First-principles data

Formula  Space group  Method  Remark  Result
cubic CsLiMoO4  -  DFT-r2SCAN  signs depend on the cell's orientation  second-harmonic coefficient (d14) -1.36 pm/V
monoclinic BiVO4  C2, monoclinic  DFT-r2SCAN  signs depend on the cell's orientation  second-harmonic coefficient (d23) -8.88 pm/V; second-harmonic coefficient (d16) 4.52 pm/V; second-harmonic coefficient (d22) -3.07 pm/V; second-harmonic coefficient (d14) -1.33 pm/V
triclinic Lu5Y11O24  P1, triclinic  DFT-r2SCAN  signs depend on the cell's orientation  second-harmonic coefficient (d11) -0.14 pm/V; second-harmonic coefficient (d13) 0.08 pm/V; second-harmonic coefficient (d12) 0.08 pm/V; second-harmonic coefficient (d33) -0.01 pm/V; second-harmonic coefficient (d23) 0.01 pm/V; second-harmonic coefficient (d32) 0.01 pm/V
chalcopyrite MgSnAs2  -  DFT-r2SCAN  signs depend on the cell's orientation  second-harmonic coefficient (d14) 109 pm/V
tetragonal Na5Pr4Ge4O16F  I-4, tetragonal  DFT-r2SCAN  signs depend on the cell's orientation  second-harmonic coefficient (d31) -0.38 pm/V; second-harmonic coefficient (d14) 0.04 pm/V
triclinic Ag2CuAsO4  P1, triclinic  DFT-r2SCAN  signs depend on the cell's orientation  second-harmonic coefficient (d11) -254 pm/V; second-harmonic coefficient (d13) -150 pm/V; second-harmonic coefficient (d22) 138 pm/V; second-harmonic coefficient (d12) -102 pm/V; second-harmonic coefficient (d32) 69.9 pm/V; second-harmonic coefficient (d33) 52.1 pm/V
tetragonal Ga3AlP4  I-42m, tetragonal  DFT-r2SCAN  signs depend on the cell's orientation  second-harmonic coefficient (d14) -34.2 pm/V
Cd2SnGeP4  I-4  DFT-r2SCAN  signs depend on the cell's orientation  second-harmonic coefficient (d14) 129 pm/V; second-harmonic coefficient (d31) -16.3 pm/V
monoclinic KYP4O12  P21, monoclinic  DFT-r2SCAN  signs depend on the cell's orientation  second-harmonic coefficient (d22) -0.27 pm/V; second-harmonic coefficient (d23) 0.25 pm/V; second-harmonic coefficient (d16) 0.10 pm/V; second-harmonic coefficient (d14) -0.09 pm/V
monoclinic Zn3Se2S  Cc, monoclinic  DFT-r2SCAN  signs depend on the cell's orientation  second-harmonic coefficient (d33) -20.3 pm/V; second-harmonic coefficient (d12) -14.2 pm/V; second-harmonic coefficient (d11) 14.2 pm/V; second-harmonic coefficient (d32) 10.2 pm/V; second-harmonic coefficient (d31) 10.1 pm/V; second-harmonic coefficient (d13) -0.04 pm/V
monoclinic W2SeS3  Pm, monoclinic  DFT-r2SCAN  signs depend on the cell's orientation  second-harmonic coefficient (d12) -21.9 pm/V; second-harmonic coefficient (d11) 20.6 pm/V; second-harmonic coefficient (d33) 5.25 pm/V; second-harmonic coefficient (d32) -1.56 pm/V; second-harmonic coefficient (d31) -1.06 pm/V; second-harmonic coefficient (d13) -0.11 pm/V
cubic CuBC4N4  P-43m, cubic  DFT-r2SCAN  signs depend on the cell's orientation  second-harmonic coefficient (d14) -20.3 pm/V
monoclinic C18H12N6O4Zn  C2, monoclinic  DFT-r2SCAN  signs depend on the cell's orientation  second-harmonic coefficient (d23) -1.24 pm/V; second-harmonic coefficient (d22) -0.56 pm/V; second-harmonic coefficient (d14) 0.38 pm/V; second-harmonic coefficient (d16) -0.10 pm/V
orthorhombic Ca2ZnWN4  Pmn21, orthorhombic  DFT-r2SCAN  signs depend on the cell's orientation  second-harmonic coefficient (d33) -6.39 pm/V; second-harmonic coefficient (d32) 3.71 pm/V; second-harmonic coefficient (d31) 2.84 pm/V
hexagonal TlGe3TaO9  P-6c2, hexagonal  DFT-r2SCAN  signs depend on the cell's orientation  second-harmonic coefficient (d22) 0.31 pm/V
rhombohedral CsClO3  R3m, rhombohedral  DFT-r2SCAN  signs depend on the cell's orientation  second-harmonic coefficient (d22) 0.66 pm/V; second-harmonic coefficient (d33) 0.65 pm/V; second-harmonic coefficient (d31) -0.31 pm/V
WS2  P-6m2  DFT-r2SCAN  signs depend on the cell's orientation  second-harmonic coefficient (d22) 6.24 pm/V
tetragonal Cu4ZrSe4  I-42m, tetragonal  DFT-r2SCAN  signs depend on the cell's orientation  second-harmonic coefficient (d14) -65.2 pm/V
tetragonal CdZnSe2  I-42d, tetragonal  DFT-r2SCAN  signs depend on the cell's orientation  second-harmonic coefficient (d14) 27.6 pm/V
monoclinic Nb2O2(Se2O5)(SeO3)2  Pc, monoclinic  DFT-r2SCAN  signs depend on the cell's orientation  second-harmonic coefficient (d33) -2.67 pm/V; second-harmonic coefficient (d32) -1.34 pm/V; second-harmonic coefficient (d31) 1.33 pm/V; second-harmonic coefficient (d13) 1.17 pm/V; second-harmonic coefficient (d11) 0.38 pm/V; second-harmonic coefficient (d12) 0.38 pm/V
orthorhombic Sr2ZnSnS5  Cmc21, orthorhombic  DFT-r2SCAN  signs depend on the cell's orientation  second-harmonic coefficient (d33) -13.5 pm/V; second-harmonic coefficient (d31) -9.96 pm/V; second-harmonic coefficient (d32) 7.83 pm/V
monoclinic Mg2TeSe  Cm, monoclinic  DFT-r2SCAN  signs depend on the cell's orientation  second-harmonic coefficient (d11) 6.48 pm/V; second-harmonic coefficient (d32) -5.60 pm/V; second-harmonic coefficient (d13) -3.77 pm/V; second-harmonic coefficient (d33) 2.99 pm/V; second-harmonic coefficient (d12) -2.65 pm/V; second-harmonic coefficient (d31) 2.58 pm/V
orthorhombic AgGaTeSe  I212121, orthorhombic  DFT-r2SCAN  signs depend on the cell's orientation  second-harmonic coefficient (d14) 82.4 pm/V
TeO2  Pmc21  DFT-r2SCAN  signs depend on the cell's orientation  second-harmonic coefficient (d33) -11.7 pm/V; second-harmonic coefficient (d31) -10.5 pm/V; second-harmonic coefficient (d32) -0.74 pm/V